Computed values

BaCuNiGa intermetallic (R3m); HSE06; conventional cell volume (hexagonal axes, Z = 3) 269.4 Å³